Calculated properties

DFT (r2SCAN) predicts that Pd5Ge (space group Cmme) has a cell volume V (Z = 4) of 355.3 Å³.
DFT (r2SCAN) predicts that CuAu-type CuInTe$_{2}$ has a unit cell volume of 121.4 Å³ and a number of atoms in the cell of 4.
PBE+D3(BJ) predicts that AlAs has a volume of the unit cell (8 atoms) of 182.3 Å³.
DFT (r2SCAN) predicts that AlAsO$_{4}$ (space group P2$_{1}$/c, No. 14) has a conventional cell volume (Z = 4) of 272.9 Å³ and a volume per atom of 11.37 Å³.